HSE06 + SOC predicts that p-type carriers in monoclinic C3H3KO3 (space group P21/c) (remark: The holes are so heavy that they may hop rather than move in bands, which the calculation assumes) has a thermopower at 600 K for a doping level of 1e+18 cm⁻³ of 801 uV/K, a thermopower at 600 K for a doping level of 1e+19 cm⁻³ of 602 uV/K, a thermopower at 600 K for a doping level of 1e+20 cm⁻³ of 404 uV/K and a thermopower at 600 K for a doping level of 1e+21 cm⁻³ of 202 uV/K.
r2SCAN + SOC predicts that p-type carriers in rhombohedral KZn2(BO3)Br2 (space group R32) has a thermopower at 600 K for a doping level of 1e+18 cm⁻³ of 739 uV/K, a thermopower at 600 K for a doping level of 1e+19 cm⁻³ of 540 uV/K, a thermopower at 600 K for a doping level of 1e+20 cm⁻³ of 342 uV/K and a thermopower at 600 K for a doping level of 1e+21 cm⁻³ of 147 uV/K.
HSE06 + SOC predicts that electrons in Sn3As2Te2S4 (space group R-3m) has a thermopower at 600 K for a doping level of 1e+18 cm⁻³ of 11 uV/K, a thermopower at 600 K for a doping level of 1e+19 cm⁻³ of -161 uV/K and a thermopower at 600 K for a doping level of 1e+20 cm⁻³ of -122 uV/K.
HSE06 + SOC predicts that p-type carriers in tetragonal potassium aluminum fluoride (K2AlF5) (space group P4/mmm) (remark: The holes are so heavy that they may hop rather than move in bands, which the calculation assumes) has a thermopower at 600 K for a doping level of 1e+18 cm⁻³ of 816 uV/K, a thermopower at 600 K for a doping level of 1e+19 cm⁻³ of 618 uV/K, a thermopower at 600 K for a doping level of 1e+20 cm⁻³ of 419 uV/K and a thermopower at 600 K for a doping level of 1e+21 cm⁻³ of 220 uV/K.
r2SCAN + SOC predicts that p-type carriers in hexagonal strontium tantalum oxide (SrTa4O11) (space group P6322) has a thermopower at 600 K for a doping level of 1e+18 cm⁻³ of 746 uV/K, a thermopower at 600 K for a doping level of 1e+19 cm⁻³ of 548 uV/K, a thermopower at 600 K for a doping level of 1e+20 cm⁻³ of 355 uV/K and a thermopower at 600 K for a doping level of 1e+21 cm⁻³ of 186 uV/K.
r2SCAN + SOC predicts that conduction electrons in orthorhombic ordered Mg0.5Cd0.5Se (space group Pmc21) has a thermopower at 600 K for a doping level of 1e+18 cm⁻³ of -362 uV/K, a thermopower at 600 K for a doping level of 1e+19 cm⁻³ of -177 uV/K and a thermopower at 600 K for a doping level of 1e+20 cm⁻³ of -55 uV/K.
r2SCAN + SOC gives electrons in Zn2SnGeN4 (space group I-4) a thermopower at 600 K for a doping level of 1e+18 cm⁻³ of -327 uV/K, a thermopower at 600 K for a doping level of 1e+19 cm⁻³ of -150 uV/K and a thermopower at 600 K for a doping level of 1e+20 cm⁻³ of -48 uV/K.
HSE06 + SOC predicts that p-type carriers in tetragonal ordered Sr0.8Ca0.2O (space group I4/m) has a thermopower at 600 K for a doping level of 1e+18 cm⁻³ of 816 uV/K, a thermopower at 600 K for a doping level of 1e+19 cm⁻³ of 618 uV/K, a thermopower at 600 K for a doping level of 1e+20 cm⁻³ of 422 uV/K and a thermopower at 600 K for a doping level of 1e+21 cm⁻³ of 239 uV/K.
r2SCAN + SOC predicts that electrons in Bi2MoO6 (space group Pca21) has a thermopower at 600 K for a doping level of 1e+18 cm⁻³ of -691 uV/K, a thermopower at 600 K for a doping level of 1e+19 cm⁻³ of -493 uV/K, a thermopower at 600 K for a doping level of 1e+20 cm⁻³ of -298 uV/K and a thermopower at 600 K for a doping level of 1e+21 cm⁻³ of -117 uV/K.
HSE06 + SOC predicts that p-type carriers in tetragonal calcium silver vanadium oxide (CaAg2V4O12) (space group P4/nbm) (remark: The holes are so heavy that they may hop rather than move in bands, which the calculation assumes) has a thermopower at 600 K for a doping level of 1e+18 cm⁻³ of 763 uV/K, a thermopower at 600 K for a doping level of 1e+19 cm⁻³ of 565 uV/K, a thermopower at 600 K for a doping level of 1e+20 cm⁻³ of 368 uV/K and a thermopower at 600 K for a doping level of 1e+21 cm⁻³ of 176 uV/K.
r2SCAN + SOC gives p-type carriers in monoclinic silver rhodium sulfide (AgRhS2) (space group P21/m) (remark: The undoped crystal's own electrons and holes change the coefficient by 10 μV/K or more up to 10¹⁸ per cm³ at 600 K and up to 10¹⁹ at 900 K, and the second set's often at heavier doping and lower temperature too. Those values, of which some even have their sign reversed, hang on the gap, and on giving electrons and holes the same relaxation time. r2SCAN usually makes a gap too narrow. HSE06 gives these bands a gap of 1.62 eV) a thermopower at 600 K for a doping level of 1e+18 cm⁻³ of 749 uV/K, a thermopower at 600 K for a doping level of 1e+19 cm⁻³ of 575 uV/K, a thermopower at 600 K for a doping level of 1e+20 cm⁻³ of 377 uV/K and a thermopower at 600 K for a doping level of 1e+21 cm⁻³ of 188 uV/K.
HSE06 gives p-type carriers in hexagonal intermetallic PrCuSn (space group P63/mmc) a thermopower at 600 K for a doping level of 1e+18 cm⁻³ of -15 uV/K, a thermopower at 600 K for a doping level of 1e+19 cm⁻³ of -15 uV/K, a thermopower at 600 K for a doping level of 1e+20 cm⁻³ of -14 uV/K and a thermopower at 600 K for a doping level of 1e+21 cm⁻³ of -10 uV/K.
r2SCAN + SOC gives holes in In2S3 (space group R-3c) (remark: The undoped crystal's own electrons and holes change the coefficient by 10 μV/K or more up to 10¹⁸ per cm³ at 900 K, and the second set's often at heavier doping and lower temperature too. Those values hang on the gap, and on giving electrons and holes the same relaxation time. r2SCAN usually makes a gap too narrow. HSE06 gives these bands a gap of 1.40 eV) a thermopower at 600 K for a doping level of 1e+18 cm⁻³ of 738 uV/K, a thermopower at 600 K for a doping level of 1e+19 cm⁻³ of 540 uV/K, a thermopower at 600 K for a doping level of 1e+20 cm⁻³ of 343 uV/K and a thermopower at 600 K for a doping level of 1e+21 cm⁻³ of 166 uV/K.
HSE06 + SOC predicts that conduction electrons in rhombohedral SiAs2Te4 (space group R-3m) has a thermopower at 600 K for a doping level of 1e+20 cm⁻³ of -156 uV/K and a thermopower at 600 K for a doping level of 1e+21 cm⁻³ of -97 uV/K.
r2SCAN + SOC predicts that p-type carriers in orthorhombic yttrium bismuth vanadium oxide (YBi3V4O16) (space group C222) has a thermopower at 600 K for a doping level of 1e+18 cm⁻³ of 711 uV/K, a thermopower at 600 K for a doping level of 1e+19 cm⁻³ of 512 uV/K, a thermopower at 600 K for a doping level of 1e+20 cm⁻³ of 315 uV/K and a thermopower at 600 K for a doping level of 1e+21 cm⁻³ of 121 uV/K.
r2SCAN + SOC predicts that p-type carriers in trigonal yttrium scandium tungsten oxide (YScWO6) (space group P-31c) has a thermopower at 600 K for a doping level of 1e+18 cm⁻³ of 855 uV/K, a thermopower at 600 K for a doping level of 1e+19 cm⁻³ of 657 uV/K, a thermopower at 600 K for a doping level of 1e+20 cm⁻³ of 458 uV/K and a thermopower at 600 K for a doping level of 1e+21 cm⁻³ of 260 uV/K.